DFT results

Task: estimate the LDA result for Ti5Fe in P4/mmm, No. 123.
Answer: cell volume 87.95 Å³ and number of formula units Z 1

Task: estimate the PET-OMat-S (machine-learned potential) result for In3Ga4NAs6 in R3m, No. 160.
Answer: unit cell volume (hexagonal axes) 1032 Å³ and number of formula units Z 3

Task: estimate the r²SCAN result for MoRu5Al4 in P4/mmm.
Answer: volume of the unit cell (Z = 1) 135.6 Å³

Task: estimate the PBEsol result for Ba3CaTe2Se2 in Pm, No. 6.
Answer: unit cell volume (8 atoms) 286.7 Å³ and volume per atom 35.84 Å³

Q: What does r²SCAN give for Ti3Mo3Si2B in P-62m, No. 189?
A: The cell volume is 127.1 Å³ and the number of atoms in the cell is 9.

Q: What does r2SCAN+rVV10 give for Pb3O2(OH)2 in P-421c, No. 114?
A: The unit-cell volume is 585.0 Å³, the number of atoms in the cell is 36 and the volume per atom is 16.25 Å³.

Task: estimate the SevenNet-l3i5+D3(BJ) (machine-learned potential) result for CsRbFCl in P4mm, No. 99.
Answer: cell volume (Z = 1) 135.6 Å³

Task: estimate the r²SCAN result for ScIr3B2 in P6/mmm, No. 191.
Answer: unit-cell volume 77.16 Å³ and number of atoms in the cell 6

Q: What does PBEsol give for TiMoPtCu in Pmmm, No. 47?
A: The cell volume V is 56.47 Å³, the number of formula units Z is 1 and the volume per atom is 14.12 Å³.

Q: What does rVV10 give for TiSnPtSe6 in P312, No. 149?
A: The cell volume V is 220.9 Å³ and the number of formula units Z is 1.

Q: What does PBEsol give for CdZnO2 in P1, No. 1?
A: The unit cell volume is 111.2 Å³, the number of formula units Z is 2 and the volume per atom is 13.90 Å³.

Q: What does r²SCAN give for CuC4NH3I in P-1, No. 2?
A: The unit cell volume is 269.2 Å³ and the number of formula units Z is 2.

Task: estimate the r²SCAN result for Zr3PtB3 in Cmmm.
Answer: unit cell volume (112 atoms) 1515 Å³

Task: estimate the r²SCAN result for Sr4Ti4O11 in Amm2, No. 38.
Answer: volume of the unit cell 479.6 Å³ and number of formula units Z 2

Q: What does r²SCAN give for Er2Hf2O7 pyrochlore?
A: The unit cell volume is 1120 Å³ and the number of atoms in the cell is 88.

Q: What does r²SCAN give for CsAlSi2As4 in P2, No. 3?
A: The unit cell volume is 246.2 Å³ and the number of atoms in the cell is 8.